Calculated properties

Y2NiZn (Amm2, No. 38); MS2; conventional cell volume (Z = 2): 171.3 Å³; volume per atom: 21.41 Å³
FeNiPt (Cmcm, No. 63); EAM (force field); conventional cell volume: 141.2 Å³; number of formula units Z: 4
KNi2P2 (Cmcm, No. 63); r2SCAN+rVV10; conventional cell volume (Z = 4): 370.0 Å³
Sc2InAlN4 (Cm, No. 8); PET-OMAD-S+D3(BJ) (machine-learned potential); conventional cell volume: 169.0 Å³; number of atoms in the cell: 16